Within r2SCAN+rVV10, orthorhombic BaEr2Se4 in Pnma, no. 62 (remark: 4f moments left out) is found to have a net spin moment of 0.0 μ_B/atom.
GdFe3(BO3)4 in R32 was studied in r2SCAN+U, where its G-modulus equals 58.9 GPa, its E-modulus equals 159 GPa, its Poisson's ratio (μ) equals 0.35, its density ρ equals 4.62 g/cm3, its bulk modulus −V(∂P/∂V) equals 172 GPa and its universal anisotropy index A^U equals 1.7.
Within r2SCAN meta-GGA, Ba3SrIr2O9 in P-3m1 is found to have a magnetic moment at the Ir site of 0.82 μ_B.
Within r2SCAN+U, triclinic Eu2VF8 in P-1, no. 2 is found to have a net spin moment of 1.4 μ_B/atom.
monoclinic Ba2SrZn2P4 in C2/m, no. 12 was studied in r2SCAN+rVV10, where its bulk modulus −V(∂P/∂V) equals 55.5 GPa.
trigonal Ca2MgZn6 in P-3m1, no. 164 was studied in r2SCAN meta-GGA, where its real part of the relative permittivity at 633 nm equals -21 and its ε″(633 nm) equals 11.
Rb3Tl3PuBr8 in R-3m was studied in r2SCAN+rVV10, where its modulus of the Pu atomic spin moment with SO coupling equals 5.27 μ_B and its net spin magnetic moment including spin–orbit interaction equals 5.71 μB per formula unit.
Within r2SCAN meta-GGA, trigonal Li3PrBi2 in P-3m1, no. 164 is found to have a bulk modulus B of 40 GPa.
Within r2SCAN meta-GGA, cubic Ra2MgMoO6 in Fm-3m, no. 225 is found to have an E_g (r2SCAN, no SOC) of 2.54 eV.
trigonal BaN2Br2 in P-3m1, no. 164 was studied in r2SCAN+rVV10, where its energy above hull (E_hull) equals 66 meV per atom, its cohesive energy equals 4.44 eV atom⁻¹ and its density ρ equals 3.30 g/cm3.
TaTiOx glass (Ta:Ti = 52:48) was studied in r2SCAN+rVV10 (remark: a learned potential made the glass), where its mean Z*_O equals -2.57 e, its mean Z*_Ta equals 6.42 e and its mean Z*_Ti equals 5.23 e.
Conduction-band electrons in monoclinic KPrPdO3 in C2/m, no. 12 was studied in HSE06 hybrid DFT, where its maximum power factor divided by relaxation time at room temperature equals 28 ×10¹⁰ W/(m K² s), its maximum power factor divided by relaxation time at 600 K equals 51 ×10¹⁰ W/(m K² s) and its maximum power factor divided by relaxation time at 900 K equals 73 ×10¹⁰ W/(m K² s).
Within r2SCAN+U, tetragonal GaCrSnO6 in P4_2nm, no. 102 (calculated at 300 K) is found to have a lattice thermal conductivity κ_L of 6.2 W/(m·K), a k_L (no isotope scattering) of 6.2 W/(m·K), a phonon thermal conductivity for a grain size of 100 nm of 4.7 W/(m·K), a phononic thermal diffusivity of 2.1 mm²/s, a volumetric specific heat at constant volume of 2.96 MJ/(m³ K) and a heat-capacity-weighted mean anharmonic linewidth relative to frequency (%) of 3.1.
Within r2SCAN+rVV10, monoclinic ZnPaCl6 in C2/m, no. 12 is found to have an energy above hull (E_hull) of 71 meV per atom, a cohesive energy of 3.95 eV atom⁻¹, a density ρ of 4.05 g/cm3 and a SOC-corrected formation energy of -1.896 eV atom⁻¹.
Within r2SCAN meta-GGA, Ac2AsH2I in P-3m1 is found to have an average QTAIM charge of Ac of 1.92 e, an average QTAIM charge of As of -1.72 e, an average QTAIM charge of H of -0.69 e and an average QTAIM charge of I of -0.74 e.
Au(111)/Al2SiO5(101) was studied in r2SCAN+rVV10, where its interlayer distance at the interface equals 2.18 Å.